{"formula": "Mg2VIr3", "sg": "P4/mmm", "xc": "r2SCAN", "remark": "the magnetic order is undecided", "magnetic moment per formula unit [μB]": 0.00}
{"formula": "MnFe2Pt3", "sg": "P4/mmm", "xc": "vdW-DF-C09", "remark": "not the ground state", "total magnetic moment [μB per formula unit]": 10.94}
{"formula": "FePtPd3Ir3", "sg": "Pmm2", "xc": "LDA", "remark": "another spin order may be lower", "net magnetic moment [μB per formula unit]": 3.40}
{"formula": "EuPO4", "sg": "P21/c", "xc": "BLYP", "M_tot per f.u. [μB]": 6.0}
{"formula": "Tl2Fe(SO4)2·6H2O Tutton salt", "xc": "r2SCAN+U", "total magnetic moment [μB per formula unit]": 4.00}
{"formula": "MnPt2Se6", "sg": "C2/m", "xc": "r2SCAN", "magnetic moment [μB per formula unit]": 0.00}
{"formula": "FePt2Ge2", "sg": "Cmcm", "xc": "PBE", "remark": "another spin order may be lower", "magnetic moment [μB/formula unit]": 2.60}
{"formula": "RbCuRhCl6", "sg": "C2", "xc": "r2SCAN+rVV10", "magnetic moment per formula unit [μB]": 1.00}
{"formula": "Bi3O2S3", "sg": "I4/mmm", "xc": "r2SCAN", "total magnetic moment [μB per formula unit]": 0.00}
{"formula": "Cu4TeS3", "sg": "P-3m1", "xc": "r2SCAN+rVV10", "total magnetic moment [μB per formula unit]": 0.00}
{"formula": "HfTiCl4", "sg": "Pmmn", "xc": "r2SCAN+D4", "net magnetic moment [μB/formula unit]": 0.00}
{"formula": "Na3FeO4", "sg": "C2/c", "xc": "r2SCAN+U", "M_tot per f.u. [μB]": 0.00}
{"formula": "YMoB4", "sg": "Cmmm", "xc": "r2SCAN", "total magnetic moment per formula unit [μB]": 0.00}
{"formula": "1T-ZrS2", "xc": "r2SCAN", "magnetic moment [μB per formula unit]": 0.00}
{"formula": "Y3CuO", "sg": "Pnma", "xc": "r2SCAN", "magnetic moment [μB per formula unit]": 0.00}
{"formula": "ScTiFeRe3", "sg": "R3m", "xc": "r2SCAN", "remark": "another spin order may be lower", "total magnetic moment [μB per formula unit]": 2.63}